Computed values

Within PBEsol+DMFT at 600 K with a fixed double counting, Rh2NiLi (Imm2) is found to have a magnetic-ion character at the poorer band edge in DMFT, set to 0 if gapless or if a wide band determines the gap of 0.0 %.
Within PBEsol+DMFT at 600 K with a fixed double counting, Bi2MnTi4Mg (I4/mcm) (double counting: fixed, kelvin: 600) is found to have a magnetic-ion character at the poorer band edge in DMFT, set to 0 if gapless or if a wide band determines the gap of 0.0 %.
CrMnF5 (C2/c) was studied in PBEsol+DMFT at 600 K, where its magnetic-ion character at the poorer band edge in DMFT, set to 0 if gapless or if a wide band determines the gap equals 87 % and its site-averaged persistent magnetic moment μ_Mn in DMFT equals 4.9 μB.
Co2SrH6 (Pmma) (double counting: fixed, kelvin: 600) was studied in PBEsol+DMFT at 600 K with a fixed double counting, where its magnetic-ion character at the poorer band edge in DMFT, set to 0 if gapless or if a wide band determines the gap equals 0.0 %.
Within PBEsol+DMFT at 600 K with a fixed double counting, BePtNi2Co2 (P4/mmm) (double counting: fixed, kelvin: 600) is found to have a magnetic-ion character at the poorer band edge in DMFT, set to 0 if gapless or if a wide band determines the gap of 0.0 %.
Within PBEsol+DMFT at 600 K with a fixed double counting, CoLaSb2 (P4/nmm) (double counting: fixed, kelvin: 600) is found to have a magnetic-ion character at the poorer band edge in DMFT, set to 0 if gapless or if a wide band determines the gap of 0.0 %.
SrNi2Si (Pmmn) (double counting: fixed, kelvin: 600) was studied in PBEsol+DMFT at 600 K with a fixed double counting, where its magnetic-ion character at the poorer band edge in DMFT, set to 0 if gapless or if a wide band determines the gap equals 0.0 %.
Within PBEsol+DMFT at 600 K with a fixed double counting, Mn2TiGe2 (I4/mmm) (double counting: fixed, kelvin: 600) is found to have a magnetic-ion character at the poorer band edge in DMFT, set to 0 if gapless or if a wide band determines the gap of 0.0 %.
Within PBEsol+DMFT at 600 K, orthorhombic yttrium orthochromite (double counting: following, kelvin: 600) is found to have a magnetic-ion character at the poorer band edge in DMFT, set to 0 if gapless or if a wide band determines the gap of 77 % and a site-averaged persistent magnetic moment μ_Cr in DMFT of 2.9 μB.
Within PBEsol+DMFT at 600 K, Ni2AgO4 (P2/m) (double counting: following, kelvin: 600) is found to have a magnetic-ion character at the poorer band edge in DMFT, set to 0 if gapless or if a wide band determines the gap of 0.0 %.
Within PBEsol+DMFT at 600 K with J = 0.78 eV and a fixed double counting, Co2Ni3Be (P4/mmm) (j: 0.78, double counting: fixed, kelvin: 600) is found to have a magnetic-ion character at the poorer band edge in DMFT, set to 0 if gapless or if a wide band determines the gap of 0.0 %.
Within PBEsol+DMFT at 600 K with a fixed double counting, Au2Mn (I4/mmm) (double counting: fixed, kelvin: 600) is found to have a magnetic-ion character at the poorer band edge in DMFT, set to 0 if gapless or if a wide band determines the gap of 0.0 %.
Within PBEsol+DMFT at 600 K with a fixed double counting, Co2SrAsN (Cmcm) (double counting: fixed, kelvin: 600) is found to have a magnetic-ion character at the poorer band edge in DMFT, set to 0 if gapless or if a wide band determines the gap of 0.0 %.
Within PBEsol+DMFT at 600 K, CoKO2 (I-42d) (double counting: following, kelvin: 600) is found to have a magnetic-ion character at the poorer band edge in DMFT, set to 0 if gapless or if a wide band determines the gap of 79 %.
Within PBEsol+DMFT at 600 K, vanadium(II) oxide (R3m) (double counting: following, kelvin: 600) is found to have a magnetic-ion character at the poorer band edge in DMFT, set to 0 if gapless or if a wide band determines the gap of 93 %.
Within PBEsol+DMFT at 600 K with a fixed double counting, RhFe2B (Cmcm) (double counting: fixed, kelvin: 600) is found to have a magnetic-ion character at the poorer band edge in DMFT, set to 0 if gapless or if a wide band determines the gap of 0.0 % and a site-averaged persistent magnetic moment μ_Fe in DMFT of 2.1 μB.
lithium nickel vanadate (Imma) (double counting: following, kelvin: 600) was studied in PBEsol+DMFT at 600 K, where its magnetic-ion character at the poorer band edge in DMFT, set to 0 if gapless or if a wide band determines the gap equals 2 %.
VRaHO2 (P4/mmm) (double counting: following, kelvin: 600) was studied in PBEsol+DMFT at 600 K, where its magnetic-ion character at the poorer band edge in DMFT, set to 0 if gapless or if a wide band determines the gap equals 0.0 %.
Ca2Mn5Al3 (I4/mmm) (double counting: fixed, kelvin: 600) was studied in PBEsol+DMFT at 600 K with a fixed double counting, where its magnetic-ion character at the poorer band edge in DMFT, set to 0 if gapless or if a wide band determines the gap equals 0.0 %.
Within PBEsol+DMFT at 600 K with a fixed double counting, Fe2LuGe2 (I4/mmm) (double counting: fixed, kelvin: 600) is found to have a magnetic-ion character at the poorer band edge in DMFT, set to 0 if gapless or if a wide band determines the gap of 0.0 %.
Within PBEsol+DMFT at 600 K with a fixed double counting, Zr2Fe3Ni9P7 (P-6) (double counting: fixed, kelvin: 600) is found to have a magnetic-ion character at the poorer band edge in DMFT, set to 0 if gapless or if a wide band determines the gap of 0.0 %.
Ga2MnLiO5 (C2/m) (double counting: following, kelvin: 600) was studied in PBEsol+DMFT at 600 K, where its magnetic-ion character at the poorer band edge in DMFT, set to 0 if gapless or if a wide band determines the gap equals 60 % and its site-averaged persistent magnetic moment μ_Mn in DMFT equals 3.9 μB.
Within PBEsol+DMFT at 600 K, calcium ferrate(IV) (Pnma) (double counting: following, kelvin: 600) is found to have a magnetic-ion character at the poorer band edge in DMFT, set to 0 if gapless or if a wide band determines the gap of 0.0 %.
Within PBEsol+DMFT at 600 K with a fixed double counting, SmFeC2 (Amm2) (double counting: fixed, kelvin: 600) (remark: 4f levels left out) is found to have a magnetic-ion character at the poorer band edge in DMFT, set to 0 if gapless or if a wide band determines the gap of 0.0 %.
Within PBEsol+DMFT at 600 K with a fixed double counting, Mn3InB (Pm-3m) (double counting: fixed, kelvin: 600) is found to have a magnetic-ion character at the poorer band edge in DMFT, set to 0 if gapless or if a wide band determines the gap of 0.0 %.
full-Heusler SnMnNi2 (double counting: fixed, kelvin: 600) was studied in PBEsol+DMFT at 600 K with a fixed double counting, where its magnetic-ion character at the poorer band edge in DMFT, set to 0 if gapless or if a wide band determines the gap equals 0.0 %.
Within PBEsol+DMFT at 600 K with a fixed double counting, In2CrS4 (I41/amd) (double counting: fixed, kelvin: 600) is found to have a magnetic-ion character at the poorer band edge in DMFT, set to 0 if gapless or if a wide band determines the gap of 0.0 %.
Within PBEsol+DMFT at 600 K with U = 7.5 eV, Li2CrO3 (C2/m) (u: 7.5, double counting: following, kelvin: 600) is found to have a magnetic-ion character at the poorer band edge in DMFT, set to 0 if gapless or if a wide band determines the gap of 0.0 %.
Within PBEsol+DMFT at 600 K with a fixed double counting, high-temperature cubic SnNi3 (double counting: fixed, kelvin: 600) is found to have a magnetic-ion character at the poorer band edge in DMFT, set to 0 if gapless or if a wide band determines the gap of 0.0 %.
Within PBEsol+DMFT at 600 K, BiMnO5As (P-1) is found to have a magnetic-ion character at the poorer band edge in DMFT, set to 0 if gapless or if a wide band determines the gap of 0.0 % and a site-averaged persistent magnetic moment μ_Mn in DMFT of 4.9 μB.
MnMg4O5 (R-3m) (u: 6.2, double counting: following, kelvin: 600) was studied in PBEsol+DMFT at 600 K with U = 6.2 eV, where its magnetic-ion character at the poorer band edge in DMFT, set to 0 if gapless or if a wide band determines the gap equals 0.0 %.
CoRbS2 (Cmcm) (double counting: following, kelvin: 600) was studied in PBEsol+DMFT at 600 K, where its magnetic-ion character at the poorer band edge in DMFT, set to 0 if gapless or if a wide band determines the gap equals 0.0 %.